{"formula": "CaPoI", "sg": "P4/nmm, No. 129", "xc": "r2SCAN+rVV10", "volumetric mass density [g/cc]": 6.12, "energy above the lowest-energy combination of other phases [meV/atom]": 120, "cohesive energy (E_coh) [eV atom⁻¹]": 3.39, "electronic DOS g(EF) [per eV per atom]": 0.15}
{"formula": "Y-Mg-Pd compound Y2MgPd2", "sg": "P4/mbm, No. 127", "xc": "DFT (PBE)", "volumetric mass density [g/cc]": 6.11, "energy above the lowest-energy combination of other phases [meV/atom]": 5, "cohesive energy (E_coh) [eV atom⁻¹]": 4.23, "electronic DOS g(EF) [per eV per atom]": 0.75}
{"formula": "cubic AlLiK2F6", "sg": "Fm-3m, No. 225", "xc": "DFT (r2SCAN)", "volumetric mass density [g/cc]": 3.15, "energy above the lowest-energy combination of other phases [meV/atom]": -34, "cohesive energy (E_coh) [eV atom⁻¹]": 4.71, "experimental value": "AlLiK2F6 (high-temperature form, P3m1): density 2.996 g/cm³ (single crystal, directly measured density)"}
{"formula": "CsScI3", "sg": "P63/mmc", "xc": "r2SCAN+rVV10", "volumetric mass density [g/cc]": 4.72, "energy above the lowest-energy combination of other phases [meV/atom]": -9, "electronic DOS g(EF) [per eV per atom]": 0.41}
{"formula": "KOs2O6 (potassium osmium oxide)", "sg": "Fm-3m, No. 225", "xc": "DFT (PBE)", "volumetric mass density [g/cc]": 7.57, "cohesive energy (E_coh) [eV atom⁻¹]": 5.18, "electronic DOS g(EF) [per eV per atom]": 0.47}
{"formula": "Ni2Te", "sg": "P4/nmm", "xc": "DFT (PBE)", "volumetric mass density [g/cc]": 8.93, "energy above the lowest-energy combination of other phases [meV/atom]": 77, "cohesive energy (E_coh) [eV atom⁻¹]": 4.04, "electronic DOS g(EF) [per eV per atom]": 0.81}
{"formula": "NiMn3Se4", "sg": "Pmn21", "xc": "DFT (r2SCAN)", "volumetric mass density [g/cc]": 4.71, "cohesive energy (E_coh) [eV atom⁻¹]": 3.79}
{"formula": "CuHfF6 (copper hafnium fluoride)", "sg": "I4/mmm, No. 139", "xc": "DFT (r2SCAN)", "volumetric mass density [g/cc]": 4.58, "energy above the lowest-energy combination of other phases [meV/atom]": 48, "cohesive energy (E_coh) [eV atom⁻¹]": 5.13}
{"formula": "Ce-Pt-Be compound CePt4Be4", "sg": "P4_2/nmc, No. 137", "xc": "DFT (r2SCAN)", "volumetric mass density [g/cc]": 12.57, "energy above the lowest-energy combination of other phases [meV/atom]": 63, "cohesive energy (E_coh) [eV atom⁻¹]": 5.48, "electronic DOS g(EF) [per eV per atom]": 0.53}
{"formula": "Mg2TeS", "sg": "P4_12_12, No. 92", "xc": "DFT (PBE)", "volumetric mass density [g/cc]": 2.95, "energy above the lowest-energy combination of other phases [meV/atom]": 50, "cohesive energy (E_coh) [eV atom⁻¹]": 3.23}
{"formula": "Na2AgP", "sg": "Cmcm", "xc": "DFT (r2SCAN)", "volumetric mass density [g/cc]": 3.57, "energy above the lowest-energy combination of other phases [meV/atom]": -58, "cohesive energy (E_coh) [eV atom⁻¹]": 2.53}
{"formula": "BaCu2SnSe4", "sg": "Ama2", "xc": "DFT (r2SCAN)", "volumetric mass density [g/cc]": 5.43, "energy above the lowest-energy combination of other phases [meV/atom]": -1, "cohesive energy (E_coh) [eV atom⁻¹]": 3.78, "experimental value": "density 5.501 g/cm³ (orthorhombic, calculated from X-ray cell)"}